Simulation summary

[DFT-r2SCAN] IrAsO4 (I41md): Ir 5d projected DOS at the Fermi level (states/eV per Ir atom) = 0.98, As 4s projected DOS at the Fermi level (states/eV per As atom) = 0.041, As 4p projected DOS at the Fermi level (states/eV per As atom) = 0.018, O 2p projected DOS at the Fermi level (states/eV per O atom) = 0.14
[DFT-r2SCAN] orthorhombic Sr3LaCu2O8 (Amm2): elastic tensor component C11 = 220 GPa, elastic tensor component C12 = 84.0 GPa, elastic tensor component C13 = 90.2 GPa, elastic tensor component C22 = 220 GPa, elastic tensor component C23 = 90.9 GPa, elastic tensor component C33 = 240 GPa
[DFT-r2SCAN] monoclinic NaBa2Fe2N3 (C2/c): electron density-of-states effective mass = 4.3 m_e, effective density of states at the conduction band edge at 300 K = 2.3e+20 cm^-3, energy difference from the first conduction band to the next with the same spin = 0.00 eV, hole effective mass = 1.2 m_e, m*_DOS,h = 4.4 m_e, effective density of states at the valence band edge at 300 K = 2.3e+20 cm^-3
[r²SCAN with spin–orbit coupling] cubic MnFePtAl (F-43m): Mn orbital moment for magnetization along the a axis = 0.017 μ_B, Fe orbital moment for magnetization along the a axis = 0.043 μ_B, Pt orbital moment for magnetization along the a axis = 0.029 μ_B, Al orbital moment for magnetization along the a axis = 0.003 μ_B
[DFT-HSE06] Cd2Nb2O7 (Fd-3m): high-frequency dielectric constant = 5.27, real part of the refractive index = 2.30, birefringence magnitude = 0.000, reflectivity below the band gap = 0.155, electronic polarizability volume = 19.7 Å³ per formula unit
[DFT-r2SCAN] orthorhombic CaCuO2 (Cmmm) (remark: has imaginary modes; may be too low, without LO-TO splitting): phonon cutoff frequency = 580 1/cm
[DFT-HSE06] tetragonal IrAl8 (I4/mmm), -1.5% (110) biaxial strain: calculated bandgap = 0.00 eV
[r²SCAN+rVV10] monoclinic BS2 (boron disulfide) (P2_1/c): calculated bandgap = 2.62 eV
[DFT-HSE06] Nb2CN (P3m1), (11-20) surface, 4.6 Å film: calculated bandgap = 0.00 eV
[DFT-r2SCAN] orthorhombic Mg4NiRhPd2Sb4 (I222), in the Mg4NiRhCo2Sb4 lattice: calculated bandgap = 0.00 eV
[DFT-r2SCAN] RuSi (Pnma): Bader partial charge averaged over Ru sites = -0.65 e, Bader partial charge averaged over Si sites = 0.65 e
[optB88-vdW] Hf2PS2 (R-3m): wavenumber of the lowest-lying optical phonon at the Brillouin zone centre (negative if imaginary) = 77.01 1/cm
[DFT-r2SCAN] orthorhombic V2Ga (Pnma): number of 3d electrons per vanadium atom in filled states = 3.9, V 3d-band center vs. EF (occupied states) = -1.55 eV, number of 4s electrons per gallium atom in filled states = 1.2, Ga 4s-band center vs. EF (occupied states) = -7.11 eV, number of 4p electrons per gallium atom in filled states = 2.6, Ga 4p-band center vs. EF (occupied states) = -2.90 eV
[DFT-r2SCAN] hexagonal Zr3Fe3GaGe2 (P-62m): number of 4p electrons per gallium atom in filled states = 2.8, Ga 4p-band center vs. EF (occupied states) = -2.89 eV, number of 4s electrons per germanium atom in filled states = 1.3, Ge 4s-band center vs. EF (occupied states) = -9.23 eV, number of 4p electrons per germanium atom in filled states = 3.2, Ge 4p-band center vs. EF (occupied states) = -3.09 eV
[DFT-PBEsol] orthorhombic Ti2Ru (Cmcm), neutral titanium-on-ruthenium antisite defect (Ti_Ru), supercell of 36 atoms, under titanium-rich conditions: E_form = 0.42 eV
[an optimally tuned hybrid (PBE-based, with a spin-orbit correction)] monoclinic Lu2WO6 (P2/c): min. direct gap minus Eg (optimally tuned hybrid DFT) = 0.00 eV
[r²SCAN+rVV10] PbCl2-type stannous chloride: electron density-of-states effective mass = 2.2 m_e, effective density of states at the conduction band edge at 300 K = 8.3e+19 cm^-3, spacing of the two lowest CBs = 0.00 eV, hole effective mass = 1.6 m_e, m*_DOS,h = 2.5 m_e, effective density of states at the valence band edge at 300 K = 1e+20 cm^-3
[DFT-r2SCAN] trigonal Ba3Ga3NbSi2O14 (BNGS) (P321), evaluated at temperature T = 600 K: frequency at which the normalised accumulated lattice thermal conductivity for 100 nm crystallites reaches 50% = 50 1/cm, frequency at which the normalised accumulated lattice thermal conductivity for 100 nm crystallites reaches 90% = 227 1/cm
[r²SCAN+rVV10] monoclinic Bi3AsTe3 (P2_1/m): elastic tensor component C44 = 14.6 GPa, elastic tensor component C55 = 12.3 GPa, elastic tensor component C66 = 22.6 GPa, elastic tensor component C15 = -1.2 GPa, elastic tensor component C25 = -0.1 GPa, elastic tensor component C35 = -4.6 GPa
[r²SCAN shifted to the HSE06 gap] monoclinic ZnH4C4O4 (zinc succinate) (C2/c): photon energy at which the direct absorption coefficient reaches 1 μm⁻¹ = 7.00 eV, calculated E_onset − Eg = 0.10 eV, photon energy at which the direct absorption coefficient reaches 10 μm⁻¹ = 7.24 eV, optical absorption coefficient for vertical transitions at a wavelength of 589 nm = 0.00 per μm, theoretical maximum power conversion efficiency of a 0.5 μm thick solar cell from direct absorption = 0.0 %
[DFT-r2SCAN] V0.25Cr0.75B2 (P6/mmm), random alloy: average vanadium–boron nearest-neighbour (NN) separation = 2.31 Å, average chromium–boron nearest-neighbour (NN) separation = 2.30 Å
[r²SCAN+rVV10 shifted to the HSE06 gap] monoclinic RbAgCdCl4 (P2_1/m): static refractive index n(0) = 1.75, high-frequency dielectric constant = 3.07, real part of the complex refractive index at 589 nm = 1.78, long-wavelength birefringence = 0.045, refractive-index anisotropy at 589 nm = 0.047, constringence = 37
[DFT-r2SCAN] orthorhombic Ag2Nb3AsS6 (Amm2): ħω_p (intraband, unscreened) = 2.31 eV, minimum unscreened ħω_p over polarizations = 1.49 eV, lowest bulk plasmon energy = 20.29 eV, solar-weighted absorptance of an optically thick sample = 64 %, luminous transmittance T_lum for a 10 nm thin film = 38 %, width of the hyperbolic region = 0.00 eV
[DFT-r2SCAN] orthorhombic Hg2ZnS3 (Cmc2_1): calculated bandgap = 0.64 eV
[r²SCAN+rVV10] cubic GaAs (100)/rock-salt HoN (100): work of separation W_sep = 1.21 J/m², minimum interfacial distance = 1.98 Å, interface dipole = 1.68 eV
[DFT-HSE06] m-zirconium dioxide, scandium-lanthanum pair (Sc_Zr–La_Zr) (remark: the host may rearrange around La_Zr–Sc_Zr(+1); a lower state of La_Zr–Sc_Zr(+1) may be missing; the host may rearrange around La_Zr(+2); the host may rearrange around Sc_Zr(+1)): pairing energy for Fermi level at the host's own trapped hole's level (positive if bound) = 1.46 eV
[r²SCAN with spin–orbit coupling] rhombohedral Ba3WO6 (tribarium tungstate) (R-3), holes (remark: The holes are so heavy that they may hop rather than move in bands, which the calculation assumes): peak τ-scaled power factor σS²/τ at 300 K = 8.8 ×10¹⁰ W/(m K² s), peak τ-scaled power factor σS²/τ at 600 K = 13 ×10¹⁰ W/(m K² s), peak τ-scaled power factor σS²/τ at 900 K = 14 ×10¹⁰ W/(m K² s)
[r²SCAN+rVV10] orthorhombic Sr2GeSe2S2 (Ama2): hole effective mass along the a axis = 0.96 m_e, c-axis hole mass mh,c = 1.4 m_e, hole effective mass along the b axis = 6.6 m_e
[DFT-r2SCAN] tetragonal SrPt2GaAl (I-4m2): calculated energy gap including spin-orbit interaction = 0.00 eV
[r²SCAN with spin–orbit coupling] rhombohedral Ba3ZnO4 (R-3c): energy separation of the spin-split valence bands = 0.00 meV, valence-band spin-splitting coefficient α = 0.00 eV Å, spin-splitting energy ΔE (CB) = 0.00 meV, conduction-band spin-splitting coefficient α = 0.00 eV Å
[DFT-r2SCAN] cubic FePtAl2 (Fm-3m): bulk elastic modulus = 156 GPa
[DFT-r2SCAN] monoclinic Ga4TiO8 (C2/m), (001)-oriented surface, outermost layer O, subsurface Ga: surface energy = 1.27 J/m²